First-principles data

Crystal & Symmetry & Functional & Result \\
\hline
BeGePAs & I212121 & DFT (PBEsol) & harmonic mean of the directional hole effective masses 0.215 m_0; Voigt–Reuss–Hill shear modulus 59.04 GPa; Young's modulus (Voigt–Reuss–Hill average) 142.9 GPa; isotropic Poisson ratio (VRH) 0.210; polycrystalline longitudinal elastic wave velocity vl 6.165 km s⁻¹ \\
KCuHgS2 & P2/c, #13 & r2SCAN+rVV10 & hole effective mass at 3 degrees from the direction perpendicular to the bc plane 0.81 m_0; b-axis hole effective mass 1.2 m_0; mh at 3° to [001] 1.8 m_0 \\